Calculated properties

| Crystal | Space group | Theory | Remark | Result |
|---|---|---|---|---|
| AlAg | P4/mmm, #123 | optB88-vdW | - | unit-cell volume (2 atoms) 34.80 Å³ |
| beta-SnSe | Cmcm, #63 | r2SCAN+rVV10 | - | unit-cell volume 211.6 Å³; number of atoms in the cell 8 |
| LuScO$_{2}$ | R-3m, #166 | DFT (PBEsol) | - | unit-cell volume (hexagonal axes, 12 atoms) 187.1 Å³; volume per atom 15.59 Å³ |
| HgZn$_{2}$(PO$_{4}$)$_{2}$ | P-1, #2 | r2SCAN meta-GGA | - | unit-cell volume 196.7 Å³; number of formula units Z 1; volume per atom 15.13 Å³ |
| SrS$_{6}$ | C2/c, #15 | DFT-LDA | - | unit-cell volume 625.3 Å³; number of formula units Z 4 |
| CdZn3Se4 | Pm | revPBE+D3 | - | unit-cell volume (8 atoms) 195.4 Å³ |
| C$_{18}$H$_{8}$F$_{16}$I$_{2}$N$_{4}$ | P-1, #2 | r2SCAN+rVV10 | - | unit-cell volume (48 atoms) 564.0 Å³ |
| KH2PO3S | Cm | DFT (PBEsol) | - | unit-cell volume 225.6 Å³; number of formula units Z 2 |
| MgPb | Pmma, #51 | EAM (force field) | doubtful: it relaxed to a cell whose proportions differ from the given one's by over 8% | unit-cell volume (4 atoms) 102.7 Å³ |
| Ta3RuN4 | P-6m2 | PET-MAD-S 1.6 (machine-learned potential) | - | unit-cell volume 84.69 Å³; number of formula units Z 1; volume per atom 10.59 Å³ |
| Zn$_{4}$Al | R-3m, #166 | r2SCAN meta-GGA | - | unit-cell volume (hexagonal axes) 220.5 Å³; number of atoms in the cell 15 |
| fluorite-type SrCl2 | Fm-3m | r2SCAN+D3 | - | unit-cell volume (12 atoms) 336.4 Å³ |
| KMgCO3F | P-6m2 | r2SCAN meta-GGA | - | unit-cell volume 86.80 Å³; number of atoms in the cell 7 |
| GaAlNSb | Pmc2$_{1}$, #26 | PET-OMAD-S (machine-learned potential) | - | unit-cell volume 145.2 Å³; number of formula units Z 2 |
| InGaPAs | R3m, #160 | PET-OMat-S (machine-learned potential) | - | unit-cell volume (hexagonal axes) 301.5 Å³; number of formula units Z 3; volume per atom 25.12 Å³ |
| Si$_{3}$C | Pmn2$_{1}$, #31 | DFT (PBEsol) | - | unit-cell volume 116.9 Å³; number of atoms in the cell 8; volume per atom 14.61 Å³ |
| Na3Bi2SbTe6 | C2/m | r2SCAN meta-GGA | - | unit-cell volume (24 atoms) 782.6 Å³ |
| PbSnTe$_{2}$ | P2/m, #10 | PET-OMAD-S (machine-learned potential) | - | unit-cell volume 129.3 Å³; number of formula units Z 1; volume per atom 32.32 Å³ |
| Zn$_{6}$SnSSe$_{6}$ | R3m, #160 | HISS | - | unit-cell volume (hexagonal axes) 1128 Å³; number of atoms in the cell 42 |
| cubic perovskite BaNbO$_{3}$ | Pm-3m, #221 | DFT (PBEsol) | - | unit-cell volume 67.59 Å³; number of formula units Z 1; volume per atom 13.52 Å³ |
| Pb$_{3}$HgS$_{2}$Se$_{2}$ | Cm, #8 | r2SCAN meta-GGA | - | unit-cell volume 525.5 Å³; number of atoms in the cell 16 |
| MgTi$_{3}$Ru$_{4}$ | R-3m, #166 | DFT (PBEsol) | - | unit-cell volume (hexagonal axes) 340.1 Å³; number of formula units Z 3 |
| Te$_{4}$BiAs$_{3}$Cl$_{4}$ | Cm, #8 | rVV10 | - | unit-cell volume (24 atoms) 699.7 Å³ |
| SrB$_{2}$Se$_{4}$ | Cccm, #66 | r2SCAN meta-GGA | - | unit-cell volume 638.4 Å³; number of atoms in the cell 28 |